PBEsol gives Co<sub>6</sub>RhRu<sub>3</sub> (space group P3m1, No. 156) (+3% uniaxial deformation along [1-100]) an average Poisson strain of -0.868 %. r2SCAN gives AlGa<sub>2</sub>PSb<sub>2</sub> (space group P3m1, No. 156) (+1.5% uniaxial deformation along [1-100]) an average Poisson strain of -0.337 %. r2SCAN predicts that cadmium diarsenide (space group I4<sub>1</sub>22, No. 98) (-2.4% uniaxial deformation along [110]) has an average Poisson strain of 0.459 %.